First-principles data

| formula | space group | theory | remark | result |
|---|---|---|---|---|
| tetragonal NaCdPSe$_{4}$ | I-4, tetragonal | vdW-DF3-opt2 | - | conventional cell volume 418.1 Å³; number of atoms in the cell 14 |
| La2YAlO6 | P3m1 | DFT (PBEsol) | - | conventional cell volume 137.1 Å³; number of formula units Z 1 |
| Sr4Si3O10 | I4/mmm | SevenNet-0 (machine-learned potential) | - | conventional cell volume 373.9 Å³; number of atoms in the cell 34 |
| monoclinic Zr$_{3}$TaSi$_{4}$ | Pm, monoclinic | DFT (PBEsol) | - | conventional cell volume 133.0 Å³; number of atoms in the cell 8 |
| Fe2Ni3 | I4/mmm | MACE-MPA-0 (machine-learned potential) | - | conventional cell volume (10 atoms) 113.3 Å³ |
| rhombohedral Y$_{4}$N$_{3}$ | R-3m, rhombohedral | r2SCAN+rVV10 | - | conventional cell volume (hexagonal axes) 361.4 Å³; number of formula units Z 3 |
| orthorhombic Al$_{2}$InGaAs$_{2}$Sb$_{2}$ | Pmm2, orthorhombic | DFT (PBEsol) | - | conventional cell volume (8 atoms) 216.9 Å³; volume per atom 27.12 Å³ |
| YSnSe | I4/mmm | r2SCAN+rVV10 | - | conventional cell volume 301.0 Å³; number of formula units Z 4 |
| triclinic Li$_{7}$V$_{5}$S$_{12}$ | P-1, triclinic | DFT (r2SCAN) | - | conventional cell volume 382.8 Å³; number of formula units Z 1 |
| hexagonal V$_{3}$N | P6$_{3}$22, hexagonal | GFN1-xTB (tight binding) | - | conventional cell volume 93.07 Å³; number of formula units Z 2 |
| Nb2WVO8 | Cmm2 | DFT (PBEsol) | not the ground state | conventional cell volume 265.2 Å³; number of formula units Z 2; volume per atom 11.05 Å³ |
| orthorhombic AtIBr$_{2}$ | Cmc2$_{1}$, orthorhombic | r2SCAN+D3(BJ) | - | conventional cell volume (16 atoms) 641.8 Å³ |
| Mn2Fe3 | Fmmm | DFT (PBEsol) | - | conventional cell volume (20 atoms) 214.6 Å³ |
| orthorhombic CeCoSi$_{3}$ | Fmm2, orthorhombic | SevenNet-l3i5 (machine-learned potential) | - | conventional cell volume 322.2 Å³; number of atoms in the cell 20; volume per atom 16.11 Å³ |
| Pt3Ag5 | R-3m | DFT (LDA) | - | conventional cell volume (hexagonal axes) 370.1 Å³; number of formula units Z 3 |
| Mo5Si3 | P63/mcm | PET-OMat-S (machine-learned potential) | - | conventional cell volume 233.5 Å³; number of formula units Z 2 |